Calculated properties

bcc iron (Im-3m); PBE; volume of the unit cell (2 atoms): 22.97 Å³
InAg3 (Cm); PET-MAD-S 1.6 (machine-learned potential); unit-cell volume (Z = 6): 450.6 Å³
BeGeO3 (Cmcm); r2SCAN; conventional cell volume (Z = 4): 176.4 Å³
Cd2Ca2SrS5 (R3m); r²SCAN+rVV10; unit-cell volume (hexagonal axes): 673.2 Å³; number of formula units Z: 3